Calculated properties

formula  space group  case  theory  remark  result
B-type scandium oxide  -  V<sub>O</sub> center, 4i site at (0.03, 0, 0.66), under the growth conditions most favorable for the defect  r2SCAN with HSE06 band edges  further charges may be stable  formation energy with Fermi level at valence band top (charge +2) -7.10 eV; formation energy with Fermi level at valence band top (charge +1) -3.55 eV; formation energy with Fermi level at valence band top (charge 0) 0.49 eV
Cs2Hg3Cl8  C2/m  -  HSE06  -  calculated least direct gap 4.32 eV; calculated band gap with spin-orbit coupling 4.16 eV; calculated least direct gap with spin-orbit coupling 4.29 eV